Calculated properties

DFT-r2SCAN run on monoclinic Ba2LaTaO6 (C2/m, #12) finished: unit cell volume = 323.8 Å³, number of formula units Z = 2, volume per atom = 16.19 Å³